Calculated properties

Crystal & Symmetry & Functional & Remark & Ratio of maximum to minimum directional lattice thermal conductivity at room temperature from the Boltzmann transport equation with the r2SCAN functional & κ$_{lat}$ along the lowest-conductivity axis (T = 300 K, BTE, r²SCAN) [W/(m·K)] & Average lattice thermal conductivity at room temperature (r2SCAN) [W/(m·K)] \\
\hline
Ca$_3$IrO$_6$ & R-3 & Boltzmann equation in r2SCAN & without scattering by spins & 1.09 & 7.08 & 7.5 \\